r²SCAN run on Zn3Ta6N4 [R-3m] finished: conventional cell volume (hexagonal axes, Z = 3) = 504.3 Å³, volume per atom = 12.93 Å³
r²SCAN run on Pb4CdSeSTe3 [Cm] finished: conventional cell volume (Z = 2) = 616.3 Å³, volume per atom = 30.81 Å³
r²SCAN+rVV10 run on Y2CoRuI [P63mc] finished: conventional cell volume (10 atoms) = 240.7 Å³
LDA run on CdZnS2 [P-4m2] finished: conventional cell volume (4 atoms) = 84.83 Å³, volume per atom = 21.21 Å³
r²SCAN+rVV10 run on Li2CeSnCl8 [P-1] finished: conventional cell volume (Z = 1) = 318.8 Å³
r²SCAN run on Ce2Ni2In [P4/mbm] finished: conventional cell volume (Z = 2) = 203.2 Å³
rVV10 run on ZrPtSi [F-43m] finished: conventional cell volume (Z = 4) = 235.0 Å³
SOGGA11 run on Nb3CN2 [Cm] finished: conventional cell volume (12 atoms) = 129.9 Å³, volume per atom = 10.82 Å³
PBE run on rock-salt ScN [Fm-3m] finished: conventional cell volume = 91.56 Å³, number of formula units Z = 4
SevenNet-0 (machine-learned potential) run on Hf3Co2Si3 [Cmcm] finished: conventional cell volume = 487.4 Å³, number of formula units Z = 4
PBEsol run on Lu2Cu2SrPbS6 [Amm2] finished: conventional cell volume (24 atoms) = 485.0 Å³
PBEsol run on Sc3RuRh2Ga3 [P-62m] finished: conventional cell volume = 144.9 Å³, number of atoms in the cell = 9
LDA run on Ge4STe2Se [Pm] finished: conventional cell volume = 188.0 Å³, number of formula units Z = 1, volume per atom = 23.50 Å³
PET-MAD-S 1.6+D3(BJ) (machine-learned potential) run on TiPtS4 [P2/m] finished: conventional cell volume (Z = 1) = 114.2 Å³
HISS run on C16 Zr2Fe finished: conventional cell volume = 223.0 Å³, number of formula units Z = 4
r²SCAN+D3(BJ) run on LiRb2N [P-4m2] finished: conventional cell volume = 108.8 Å³, number of atoms in the cell = 4